| crystal | symmetry | functional | result |
|---|---|---|---|
| ScRuP | P-62m | DFT-r2SCAN | cell volume V 133.9 Å³; number of atoms in the cell 9; volume per atom 14.88 Å³ |
| Ti₄Ni₄In₂SbP | I4̄ | DFT-r2SCAN | cell volume V 389.9 Å³; number of formula units Z 2 |
| Zn2SiO4 | I-42m | DFT-PBEsol | cell volume V (Z = 2) 171.7 Å³ |
| K₃ZrSe₃ | C2/m | r2SCAN+rVV10 | cell volume V (Z = 4) 938.8 Å³ |